DFT results

Task: estimate the r2SCAN+rVV10 result for HfNTe (space group P4/nmm).
Answer: volume of the unit cell 129.4 Å³, number of atoms in the cell 6 and volume per atom 21.56 Å³

Task: estimate the DFT (r2SCAN) result for Zr11C8 (space group P2/m).
Answer: unit-cell volume 311.2 Å³, number of formula units Z 1 and volume per atom 16.38 Å³